Calculations on CuMg2Zn3 in #194 with DFT-r2SCAN yield a real part of the dielectric constant at a wavelength of 633 nm of -21 and a dielectric loss factor ε″ at 633 nm wavelength of 25.

Calculations on BaN2Ti in #129 with DFT-HSE06 yield a calculated minimum direct energy gap of 1.99 eV and a calculated fundamental gap including spin–orbit effects of 1.74 eV.